DFT results

r²SCAN+rVV10 run on monoclinic CsLaSiS4 (P2_1/m, No. 11) finished: nearest neighbours (Si–S) = 2.10 Å, nearest neighbours (La–S) = 2.90 Å, nearest neighbours (Cs–S) = 3.50 Å
r²SCAN run on Bi4Ru6O19 (P1) finished: nearest neighbours (Ru–O) = 1.87 Å, nearest neighbours (Bi–O) = 2.23 Å
r²SCAN+rVV10 run on monoclinic C14H12N2O10Zn (P2_1/c, No. 14) finished: nearest neighbours (H–O) = 0.98 Å, nearest neighbours (H–C) = 1.08 Å, nearest neighbours (C–O) = 1.24 Å, nearest neighbours (N–C) = 1.33 Å, nearest neighbours (C–C) = 1.38 Å, nearest neighbours (N–Zn) = 2.05 Å
r²SCAN run on orthorhombic MgZn2O3 (Imm2, No. 44) finished: nearest neighbours (Mg–O) = 1.96 Å, nearest neighbours (Zn–O) = 1.97 Å
r²SCAN+rVV10 run on monoclinic Pd(NO3)2 (P2_1/c, No. 14) finished: nearest neighbours (N–O) = 1.21 Å, nearest neighbours (Pd–O) = 2.01 Å
r²SCAN run on orthorhombic MnCu14Zn (Amm2, No. 38) finished: nearest neighbours (Cu–Cu) = 2.52 Å, nearest neighbours (Cu–Zn) = 2.54 Å, nearest neighbours (Mn–Cu) = 2.55 Å
r²SCAN run on ScFe4Ga8 (I4/mmm) finished: nearest neighbours (Fe–Ga) = 2.51 Å, nearest neighbours (Sc–Ga) = 2.84 Å
r²SCAN+U run on monoclinic Cu2CoB2O6 (P2_1/c, No. 14) finished: nearest neighbours (B–O) = 1.33 Å, nearest neighbours (Cu–O) = 1.86 Å, nearest neighbours (Co–O) = 2.04 Å
r²SCAN run on Sc10Bi3Te3 (P-62m) finished: nearest neighbours (Sc–Sc) = 2.88 Å, nearest neighbours (Sc–Te) = 2.88 Å, nearest neighbours (Sc–Bi) = 2.91 Å
r²SCAN+rVV10 run on Cs2CaYbBi2 (P-4m2) finished: nearest neighbours (Ca–Bi) = 3.21 Å, nearest neighbours (Yb–Bi) = 3.21 Å, nearest neighbours (Cs–Bi) = 3.96 Å
r²SCAN+U+rVV10 run on FrMoBr6 (C2/c) finished: nearest neighbours (Mo–Br) = 2.50 Å, nearest neighbours (Fr–Br) = 3.71 Å
r²SCAN run on PdCrPaO6 (P-31c) finished: nearest neighbours (Cr–O) = 2.00 Å, nearest neighbours (Pd–O) = 2.04 Å, nearest neighbours (Pa–O) = 2.17 Å
r²SCAN run on orthorhombic Ni5Ga3Ge2 (Cmcm, No. 63) finished: nearest neighbours (Ni–Ga) = 2.39 Å, nearest neighbours (Ni–Ge) = 2.41 Å
r²SCAN+rVV10 run on triclinic C14H12F12I2N2 (P-1, No. 2) finished: nearest neighbours (C–H) = 1.09 Å, nearest neighbours (C–N) = 1.15 Å, nearest neighbours (C–F) = 1.34 Å, nearest neighbours (C–I) = 2.17 Å
r²SCAN+rVV10 run on monoclinic C15H16BrNO4 (P2_1, No. 4) finished: nearest neighbours (H–O) = 1.00 Å, nearest neighbours (C–H) = 1.08 Å, nearest neighbours (C–O) = 1.21 Å, nearest neighbours (C–N) = 1.37 Å, nearest neighbours (C–C) = 1.39 Å, nearest neighbours (C–Br) = 1.90 Å
r²SCAN run on tetragonal Sc2HfGa5 (I4mm, No. 107) finished: nearest neighbours (Ga–Ga) = 2.64 Å, nearest neighbours (Hf–Ga) = 2.70 Å, nearest neighbours (Sc–Ga) = 2.83 Å
r²SCAN+rVV10 run on rhombohedral HgIn2NpCl6 (R3, No. 146) finished: nearest neighbours (Np–Cl) = 2.61 Å, nearest neighbours (In–Cl) = 3.00 Å, nearest neighbours (Hg–In) = 3.38 Å
r²SCAN+U run on Rb3Cr(OH)6 (R-3c) finished: nearest neighbours (O–H) = 0.96 Å, nearest neighbours (Cr–O) = 2.02 Å, nearest neighbours (Rb–O) = 2.85 Å